CaSb [#194] | r²SCAN | mean energy for a set of vacant lattice sites 1.37 eV
F2OPt [#29], S_F center, site 4a at 0.16 0.73 0.17, in equilibrium with the phases into which the crystal would decompose | r2SCAN+rVV10 with HSE06 band edges | formation energy at the VBM for charge state 0 3.20 eV
MgPb2SnTe4 [#12], at 3 GPa | HSE | minimum optical phonon frequency ω_min at the Γ point (imaginary modes negative) 47.47 cm^-1
TiMn2Co4Sb3 [P42/nmc] | r²SCAN | volume 15 Å³/atom
ordered Cd0.5Hg0.25Mg0.25S [#25] | HSE | minimum optical phonon frequency ω_min at the Γ point (imaginary modes negative) 35.54 cm^-1
Sm(IO3)3·2H2O [#2] | r2SCAN+rVV10 (remark: 4f levels left out) | convex hull distance ΔE_hull 0.0 meV per atom | ρ 4.96 g/cc | formation energy per atom including spin-orbit coupling -1.099 eV atom⁻¹
AgF6NaPt [#149] | r²SCAN (remark: doubtful) | reciprocal of the direction-averaged inverse hole effective mass 7.769 m₀
O18Ru7Sr2 (001) [#2], O termination above Ru and, on the other side, O termination above Sr | r²SCAN | mean E_surf 0.95 J/m² | isotropic part of the mean tensile surface stress -0.6 N/m